Simulation summary

formula, space group, method, result
K3NaSn3Se8, P4/nbm, PBE0, unit cell volume 953.1 Å³; number of formula units Z 2; volume per atom 31.77 Å³
Cu2HgPbSe4, I-42m, optPBE-vdW, unit cell volume 431.6 Å³; number of atoms in the cell 16
LaYPt2B2N2, P4mm, PET-OMat-S (machine-learned potential), unit cell volume (8 atoms) 111.8 Å³
CaTiF6, Fm-3m, r2SCAN meta-GGA, unit cell volume (32 atoms) 563.1 Å³
CoNb6, I4/mmm, DFT (PBEsol), unit cell volume 229.4 Å³; number of atoms in the cell 14; volume per atom 16.38 Å³
Ti16NiSi31, C2, r2SCAN meta-GGA, unit cell volume 1341 Å³; number of atoms in the cell 96; volume per atom 13.97 Å³
MnFeIr2Co2Ga2, P-4m2, r2SCAN meta-GGA, unit cell volume 102.8 Å³; number of atoms in the cell 8
Te2As2S, R-3m, r²SCAN+D3(BJ), "unit cell volume (hexagonal axes, 15 atoms) 381.8 Å³"
Y2CTe, P63/mmc, r²SCAN+rVV10, unit cell volume 177.8 Å³; number of atoms in the cell 8; volume per atom 22.22 Å³
MgIn2SiO6, I4/m, r2SCAN meta-GGA, unit cell volume 200.4 Å³; number of atoms in the cell 20; volume per atom 10.02 Å³
Rb2U3O8(SeO3)2, P-1, r2SCAN meta-GGA, unit cell volume 389.3 Å³; number of formula units Z 1
Na6PdI8, Fm-3m, r2SCAN meta-GGA, unit cell volume 2093 Å³; number of atoms in the cell 60